With DFT-PBE, we obtain for Sc2PuB2 [P-6m2] a largest local moment of 4.90 μB, a magnetization of 0.00 T, an absolute DOS spin polarization at E_F of 0.0 % and a FM stabilisation energy against the most favourable competing order of -120 meV per magnetic atom.
Calculations on an atomically thin sheet of ordered Sb2S0.5SeTe1.5 [Cm] (3 monolayers) with PET-MAD-S 1.6+D3(BJ) (machine-learned potential) yield a cleavage energy E_cl of 0.33 J m⁻².